Crystal; Space group; System; Method; Remark; Result
SrPtTe; P213; -; r2SCAN meta-GGA; -; "shear modulus G 16 GPa; modulus of elasticity 45 GPa"
CuNbO3; P21/c, #14; vacant O site, Wyckoff site 4e at 0.25, 0.62, 0.01, growth conditions giving the lowest defect formation energy; r²SCAN with HSE06 band edges; further charges may be stable; "E_form at the VBM (q = +1) 2.00 eV; E_form at the VBM (q = 0) 3.09 eV"